Calculated properties

According to HSE06+SOC, an InP/Mg0.625Zn0.375Se heterostructure, strained to InP (110) has a hole barrier from the first layer into the second of 0.982 eV, a calculated first layer's gap of 1.384 eV and a calculated second layer's gap of 2.878 eV.
At the r²SCAN level, EuN10Si7 (Pc) shows a site moments (Eu) of 6.82 μB.
At the r2SCAN+U level, CeKO12P4 (P21) shows a volume of 14 Å³/atom.
At the rVV10 level, C9H5N (P-1) (external pressure of 0.5 GPa) (remark: doubtful: the cell isn't fully relaxed; without LO-TO splitting) shows a highest zone-center phonon of 3135 cm-1.